First-principles data

crystal & symmetry & system & theory & remark & interstitial chlorine binding energy [eV] \\
\hline
AlGa$_{6}$La$_{2}$ & P$\bar{3}$m1 & chlorine interstitial defect (Cl$_{i}$) & r²SCAN & with the framework broken & -0.40 \\